crystal & symmetry & theory & result \\
\hline
triclinic CsRbHg$_{3}$Sn$_{2}$S$_{8}$ & P1, No. 1 & r2SCAN & cell volume (15 atoms) 449.3 Å³ \\
rhombohedral GeCSi$_{6}$ & R3, No. 146 & GFN1-xTB (tight binding) & unit cell volume (hexagonal axes, 24 atoms) 423.6 Å³; volume per atom 17.65 Å³ \\
cubic ScZrMo$_{4}$ & F-43m, No. 216 & PBEsol & volume of the unit cell 424.5 Å³; number of atoms in the cell 24; volume per atom 17.69 Å³ \\
triclinic V$_{48}$Ga$_{15}$BC$_{15}$N & P1, No. 1 & r2SCAN & volume of the unit cell (80 atoms) 948.0 Å³ \\